When Nd2CdTe4 [Fd-3m, #227] is calculated with r2SCAN+rVV10, the enthalpy of formation is -1.3 eV per atom.